Calculated properties

Na2PtO2 (space group Immm) was studied in PBEsol, where its unit-cell volume (Z = 2) equals 136.1 Å³ and its volume per atom equals 13.61 Å³.
Within r2SCAN, K4Nb4V2O17 (space group Cm) is found to have a volume of the unit cell (Z = 2) of 792.2 Å³.
CuCoMnSe4 (space group Imma) was studied in r2SCAN, where its unit-cell volume (28 atoms) equals 527.5 Å³.
Within r2SCAN, RaCaSn (space group Pnma) is found to have a cell volume V (12 atoms) of 480.4 Å³.
Within r2SCAN, Hf6CoSe2 (space group P-62m) is found to have a volume of the unit cell (Z = 1) of 167.4 Å³.
Mn4Al5Sn (space group P4/nmm) was studied in r2SCAN, where its unit-cell volume (20 atoms) equals 316.4 Å³.
AuPb3 (space group I-42m) was studied in PBEsol, where its volume of the unit cell equals 849.0 Å³, its number of atoms in the cell equals 32 and its volume per atom equals 26.53 Å³.
Within MACE-MPA-0 (machine-learned potential), Ba2LaBiO6 (space group Fm-3m) is found to have a unit-cell volume of 710.8 Å³ and a number of formula units Z of 4.